crystal & symmetry & system & functional & a-axis lattice thermal conductivity [W/m-K] & κ_L along b [W/m-K] & lattice part of the thermal conductivity along c [W/m-K] \\
\hline
Hg2ZnTe3 & Cc & at 300 K & r²SCAN+rVV10 & 0.65 & 0.50 & 0.65 \\